Formula  Symmetry  System  Method  Result
NaBa4B10O18ClF2  P2_1/c  -  DFT (r2SCAN)  bulk modulus K 79 GPa
LaAu2In4  Pnma  -  DFT (r2SCAN)  per-atom electron population of the occupied In(5s) states 1.2; occupied In 5s band centre relative to E_F -5.70 eV; per-atom electron population of the occupied In(5p) states 2.1; occupied In 5p band centre relative to E_F -3.29 eV
Ir3B2  Fdd2  -  DFT (r2SCAN)  Drude plasma frequency 3.95 eV; r.m.s. Fermi speed 3.38 ×10⁵ m/s; ρ_0λ product 13.0 ×10⁻¹⁶ Ω m²; smallest principal plasma frequency 3.27 eV; largest principal plasma frequency 4.61 eV; resistivity–mean free path product along the best axis 11.2 ×10⁻¹⁶ Ω m²
In6SnBi  P4/mmm  -  DFT (r2SCAN)  interband ε_2 at 0.5 eV 136; interband ε_2 at 0.75 eV 87; interband ε_2 at 1 eV 60; interband ε_2 at 1.25 eV 42; interband ε_2 at 1.5 eV 40; interband ε_2 at 2 eV 23
C28H46Li2N4  P-1  -  r2SCAN+rVV10  electron effective mass at 4° from [110] 16 m_0
PdSi2P3  Imm2  -  DFT (r2SCAN)  Drude plasma frequency 2.13 eV; r.m.s. Fermi speed 5.17 ×10⁵ m/s; ρ_0λ product 57.2 ×10⁻¹⁶ Ω m²; smallest principal plasma frequency 0.63 eV; largest principal plasma frequency 3.55 eV; resistivity–mean free path product along the best axis 20.7 ×10⁻¹⁶ Ω m²
U3Pt3Sb4  I-43d  -  DFT (r2SCAN)  energy above hull (E_hull) 0.0 meV per atom; cohesive energy E_c 5.24 eV atom⁻¹; volumetric mass density 12.68 g/cm^3; ΔE_f with SOC -0.875 eV atom⁻¹
C11H16O8  P2_1  -  r2SCAN+rVV10  H–O nearest-neighbor distance 0.97 Å; C–H nearest-neighbor distance 1.08 Å; C–O nearest-neighbor distance 1.22 Å
Cs4RbKAs2  P-6m2  -  r2SCAN+rVV10  energy spacing of the two uppermost valence bands 0.11 eV
YScIn2N4  P2/m  -  DFT (LDA)  formation energy per atom -1.3 eV atom⁻¹
InCrSe3  Pnma  -  r2SCAN+rVV10  hole effective mass along the c axis 1.4 m_0; effective mass of holes in the a direction 1.5 m_0; m*_h,b 2.2 m_0
GeO  Pmn21  electrons  HSE06 + SOC  max. power factor/τ (T = 300 K) 13 ×10¹⁰ W/(m K² s); max. power factor/τ (T = 600 K) 33 ×10¹⁰ W/(m K² s); max. power factor/τ (T = 900 K) 58 ×10¹⁰ W/(m K² s)